Calculated properties

crystal; space group; method; result
PdZn2; Fm-3m; r2SCAN+SOC; conventional cell volume (Z = 4) 203.1 Å³
Al3GaP2Bi2; C2; HSE06; "cell volume 407.2 Å³; number of formula units Z 2; volume per atom 25.45 Å³"
Lu12FeTa3O28; C2; r2SCAN; "unit cell volume 1098 Å³; number of formula units Z 2; volume per atom 12.48 Å³"
In2O3 (indium(III) oxide); P-3m1; SevenNet-l3i5 (machine-learned potential); "unit cell volume (Z = 1) 65.99 Å³; volume per atom 13.20 Å³"
CaMgAl; Imma; r2SCAN; "volume of the unit cell 291.6 Å³; number of formula units Z 4"
Ni3O4; Cmmm; r2SCAN+U; "unit-cell volume 138.7 Å³; number of formula units Z 2"
huntite-type YAB; -; MS2; "volume of the conventional unit cell (hexagonal axes) 537.6 Å³; number of formula units Z 3; volume per atom 8.960 Å³"
Sn3Ge3Si2; Pmm2; PET-OMat-S (machine-learned potential); "unit-cell volume 219.4 Å³; number of atoms in the cell 8"
delafossite CuAlO2; R-3m; r2SCAN+rVV10; volume of the unit cell (hexagonal axes, Z = 3) 117.8 Å³
post-perovskite CaPtO3; -; LAK; "cell volume 234.8 Å³; number of formula units Z 4; volume per atom 11.74 Å³"
LuV6S8; P2/m; r2SCAN; "unit-cell volume 260.4 Å³; number of atoms in the cell 15; volume per atom 17.36 Å³"
CdAuSn; P6_3/mmc; r2SCAN; unit cell volume (6 atoms) 132.4 Å³
Ag16Sn7TaTe16Se8; Pm; r2SCAN+rVV10; "unit cell volume 1482 Å³; number of formula units Z 1"
Mn2InO4; Imma; r2SCAN+rVV10; "cell volume 334.6 Å³; number of formula units Z 4; volume per atom 11.95 Å³"
NaLiH8N6C6O8; P1; PBE+D3(BJ); "unit-cell volume 284.9 Å³; number of atoms in the cell 30"
V4Cr; R-3m; SevenNet-0 (machine-learned potential); "volume of the unit cell (hexagonal axes) 195.0 Å³; number of formula units Z 3"